Simulation summary

At the r2SCAN level, the bismuth gallium oxide BiGaO3 [Pm] shows a volume of the unit cell of 65.15 Å³, a number of formula units Z of 1 and a volume per atom of 13.03 Å³. At the TPSS level, the lanthanum ruthenium titanium oxide La2RuTiO6 [P4/mmm] shows a volume of the unit cell (10 atoms) of 123.8 Å³ and a volume per atom of 12.38 Å³. At the r2SCAN+rVV10 level, the iron gallium sulfide FeGaS3 [Cmc2_1] shows a volume of the unit cell (Z = 4) of 417.6 Å³. At the PBEsol level, the indium gallium nitride InGa3N4 [R3m] shows a volume of the unit cell (hexagonal axes) of 296.6 Å³ and a number of formula units Z of 3.